Simulation summary

Q: What does DFT-r2SCAN give for Ni6SiAs [P4/mmm]?
A: The unit cell volume (Z = 1) is 86.32 Å³ and the volume per atom is 10.79 Å³.

Task: estimate the r²SCAN+U result for the tantalum tungsten oxide TaWO5 [#32].
Answer: unit cell volume 346.4 Å³ and number of atoms in the cell 28

Task: estimate the DFT-r2SCAN result for the zirconium niobium nitride Zr3NbN4 [#221].
Answer: volume of the conventional unit cell 93.73 Å³ and number of formula units Z 1

Q: What does HSEsol give for LaCoGa2Bi intermetallic [#123]?
A: The unit cell volume (5 atoms) is 109.0 Å³ and the volume per atom is 21.81 Å³.

Q: What does DFT-r2SCAN give for the thallium indium zirconium oxide Tl3InZr2O10 [#11]?
A: The volume of the conventional unit cell (32 atoms) is 438.7 Å³.

Q: What does DFT-PBEsol give for Ca2PbHfO6 [P21/m]?
A: The unit cell volume (Z = 2) is 260.8 Å³ and the volume per atom is 13.04 Å³.

Task: estimate the DFT-PBEsol result for CsGaGeSeS3 [P1].
Answer: conventional cell volume (7 atoms) 203.0 Å³

Task: estimate the DFT-r2SCAN result for the lithium strontium bismuth oxide LiSr2BiO [#123].
Answer: unit cell volume 120.2 Å³ and number of atoms in the cell 5

Task: estimate the MACE-MPA-0 (machine-learned potential) result for the copper zinc tin oxide CuZnSn2O6 [#146].
Answer: volume of the conventional unit cell (hexagonal axes) 355.1 Å³ and number of atoms in the cell 30

Task: estimate the PET-MAD-S 1.6 (machine-learned potential) result for InGaAs2 [P3m1].
Answer: cell volume V 102.6 Å³, number of formula units Z 1 and volume per atom 25.66 Å³

Q: What does DFT (LDA) give for SiO2 [#180]?
A: The unit cell volume is 123.7 Å³ and the number of atoms in the cell is 9.

Task: estimate the DFT-r2SCAN result for Sr2BeP2 [Cmc21].
Answer: unit cell volume (Z = 4) 495.8 Å³ and volume per atom 24.79 Å³

Q: What does BEEF-vdW give for the cesium yttrium scandium selenide Cs2YScSe4 [#164]?
A: The unit cell volume (Z = 1) is 255.4 Å³ and the volume per atom is 31.93 Å³.

Task: estimate the PET-OMAD-S (machine-learned potential) result for PtAgSn6 [R-3].
Answer: unit cell volume (hexagonal axes, 24 atoms) 587.1 Å³

Q: What does DFT-HSE06 give for the strontium aluminum oxide Sr3AlO [#221]?
A: The cell volume V is 138.2 Å³ and the number of formula units Z is 1.

Q: What does DFT-r2SCAN give for Hf5AlRh4 intermetallic [#123]?
A: The unit-cell volume is 173.7 Å³ and the number of atoms in the cell is 10.

Q: What does HSE12s give for BaAu2Ga2 [I4/mmm]?
A: The unit cell volume is 235.7 Å³ and the number of formula units Z is 2.

Task: estimate the r²SCANh result for W24AsN47 [#1].
Answer: cell volume 1467 Å³ and number of formula units Z 1

Q: What does PBE+D3(BJ) give for Zr3SSe5 [#8]?
A: The unit cell volume is 431.4 Å³ and the number of formula units Z is 2.

Task: estimate the rSCAN result for ordered Cd0.5Hg0.5S [#115].
Answer: volume of the conventional unit cell 102.9 Å³, number of atoms in the cell 4 and volume per atom 25.73 Å³

Task: estimate the DFT-PBE result for HfSiO4 [#65].
Answer: volume of the conventional unit cell (Z = 2) 124.3 Å³

Q: What does DFT-HSE06 give for ordered Ba1.5Sr0.5Ti2O5 [#139]?
A: The unit cell volume is 503.9 Å³, the number of atoms in the cell is 36 and the volume per atom is 14.00 Å³.

Q: What does DFT-r2SCAN give for the strontium cerium niobium nitride Sr2CeNb2N6 [#139]?
A: The volume of the unit cell (22 atoms) is 328.2 Å³.

Task: estimate the DFT-PBEsol result for GeSi4 [#119].
Answer: cell volume 410.3 Å³, number of formula units Z 4 and volume per atom 20.51 Å³